First-principles data

MoMgO₄ (P1̄, #2) | r2SCAN+rVV10 | unit cell volume (36 atoms): 510.5 Å³
Ni₂SiO₄ (Fd3̄m, #227) | optB86b-vdW | unit cell volume: 525.8 Å³ | number of atoms in the cell: 56 | volume per atom: 9.390 Å³
PtRuMoTa (Pmmm, #47) | WC | unit cell volume: 60.83 Å³ | number of formula units Z: 1 | volume per atom: 15.21 Å³
Ga₂SbBi (P4̄m2, #115) | MS0 | unit cell volume (4 atoms): 121.7 Å³ | volume per atom: 30.42 Å³
CdPd₂ (P1̄, #2) | DFT-r2SCAN | unit cell volume (6 atoms): 97.45 Å³
SeBr (R3̄, #148) | r2SCAN+D4 | unit cell volume (hexagonal axes): 1364 Å³ | number of atoms in the cell: 36
GaInP₂ (R3̄m, #166) | SevenNet-0 (machine-learned potential) | unit cell volume (hexagonal axes, 12 atoms): 227.2 Å³ | volume per atom: 18.94 Å³
Zr₂CaN₃ (P3̄m1, #164) | DFT-r2SCAN | unit cell volume (Z = 1): 76.80 Å³
Rb2Tl4TaNbSe8 (P-42m) | DFT-PBEsol | unit cell volume: 500.4 Å³ | number of formula units Z: 1
IrMn₃ (P2₁/m, #11) | DFT-r2SCAN | unit cell volume (24 atoms): 335.3 Å³ | volume per atom: 13.97 Å³
YScAuGa (P-43m) | PET-OMAD-S (machine-learned potential) | unit cell volume (Z = 4): 327.0 Å³ | volume per atom: 20.44 Å³
CdI2-type VCl₂ (P3̄m1, #164) | vdW-DF2 | unit cell volume: 69.06 Å³ | number of formula units Z: 1